When chalcopyrite LiGaSe$_2$ is calculated with r²SCAN, the unit cell volume (Z = 4) is 373.5 Å³ and the volume per atom is 23.34 Å³.

We ran r2SCAN+D3(BJ) on Bi1 S1 Sb1 Te2 (Cm) and found that its volume of the conventional unit cell is 617.3 Å³ and its number of atoms in the cell is 20.

We ran r²SCAN on Al1 Ga1 S3 (Cc) and found that its unit-cell volume (Z = 4) is 482.7 Å³.

We ran r²SCAN on Cd1 La1 Pt4 (P4/mmm) and found that its volume of the conventional unit cell (Z = 2) is 218.3 Å³.

When Cu1 V5 (Cmmm) is calculated with r2SCAN+rVV10, the unit-cell volume is 154.2 Å³ and the number of formula units Z is 2.

We ran LAK on B1 In1 N2 (P3m1) and found that its conventional cell volume is 43.73 Å³ and its number of formula units Z is 1.

When B2 RhAl (Pm-3m) is calculated with r²SCAN, the unit cell volume (Z = 1) is 26.40 Å³ and the volume per atom is 13.20 Å³.

We ran r²SCAN on La1 O1 S1 (I4/mmm) and found that its unit cell volume is 246.6 Å³ and its number of formula units Z is 4.

We ran PET-OMat-S (machine-learned potential) on Fe6Co3Ni (Amm2) and found that its conventional cell volume is 228.1 Å³ and its number of atoms in the cell is 20.

We ran r²SCAN on Ag1 Au1 Cu1 Sn1 (P3m1) and found that its unit cell volume is 78.75 Å³, its number of formula units Z is 1 and its volume per atom is 19.69 Å³.

When Eu1 Li1 Sc1 Te3 (Cmcm) is calculated with r2SCAN+rVV10, the volume of the conventional unit cell (24 atoms) is 661.0 Å³.

When Ba1 Nb1 O6 Sr1 Zr1 (F-43m) is calculated with LAK, the unit-cell volume (40 atoms) is 581.7 Å³ and the volume per atom is 14.54 Å³.